Ca2Ni6SnC (space group R-3m) was studied in DFT-r2SCAN, where its calculated VBM–CBM gap equals 0.00 eV.

Within DFT-HSE06, GaSiP3 (space group Pnma) is found to have a calculated VBM–CBM gap of 0.31 eV.